Crystal	Space group	Functional	Peak electromechanical coupling k² of the shear thickness mode [%]	Maximum effective transverse piezoelectric stress constant of a clamped thin film [C/m²]	max. energy harvesting FoM [GPa]
Ga<sub>4</sub>CdAs<sub>4</sub>Se	R3m, No. 160	r2SCAN	0.3	0.15	0.2
CrGeON	Pmc2<sub>1</sub>, No. 26	r2SCAN and HSE06	3.8	0.67	5.0